formula & symmetry & theory & result \\
\hline
Zr₃TiPt₄Pd₈ & No. 139 & DFT-r2SCAN & unit cell volume 504.7 Å³; number of formula units Z 2; volume per atom 15.77 Å³ \\
SbSe₂ & No. 12 & r²SCAN+D3(BJ) & unit cell volume (Z = 8) 657.8 Å³ \\
Lu₅Co₄Cu & No. 123 & DFT-PBEsol & unit cell volume (Z = 1) 168.6 Å³ \\
Ta3Mo2WB6 & C2 & MACE-MPA-0 (machine-learned potential) & unit cell volume 261.9 Å³; number of formula units Z 2; volume per atom 10.91 Å³ \\
EuAu4Si2 & Cmmm & DFT-r2SCAN & unit cell volume (14 atoms) 263.9 Å³ \\
ordered ZnSn₀.₅Ge₀.₅N₂ & No. 31 & DFT-HSE06 & unit cell volume (16 atoms) 197.4 Å³ \\
TlBa3Cu8Te2Se6 & P4/mmm & DFT-r2SCAN & unit cell volume 452.2 Å³; number of formula units Z 1 \\
Mn₃FeAl₂Ta₂N₈ & No. 7 & DFT-r2SCAN & unit cell volume (32 atoms) 392.3 Å³; volume per atom 12.26 Å³ \\
purple plague (AuAl2) & Fm-3m & MS2 & unit cell volume (12 atoms) 217.6 Å³ \\
ZrIr₂In & No. 139 & DFT-PBEsol & unit cell volume (Z = 2) 134.2 Å³ \\
Sn4S7Se & Cm & PBE+D3 & unit cell volume 570.5 Å³; number of atoms in the cell 24 \\
ZnAlBO₄ & No. 82 & DFT (LDA) & unit cell volume 137.5 Å³; number of atoms in the cell 14 \\
Ru₂Ga₃ & No. 139 & r²SCAN+D3(BJ) & unit cell volume 135.9 Å³; number of atoms in the cell 10 \\
CaAsSe₃ & No. 1 & r²SCAN+rVV10 & unit cell volume (10 atoms) 263.0 Å³ \\
YLaSiGeO₇ & No. 1 & DFT-PBEsol & unit cell volume 155.5 Å³; number of formula units Z 1 \\
AuCH₅SBr₃ & No. 1 & r²SCAN+rVV10 & unit cell volume (Z = 2) 365.0 Å³; volume per atom 16.59 Å³ \\